{"formula": "monoclinic TaInO4 (010)", "case": "slab: large", "xc": "the study of adsorption in HSE06+D4 (starting from r2SCAN's structures)", "adsorption energy of H2O by HSE06+D4 [eV]": -1.05, "adsorption energy of NH3 by HSE06+D4 [eV]": -1.26, "adsorption energy of H2O less that of NH3 by HSE06+D4 [eV]": 0.21}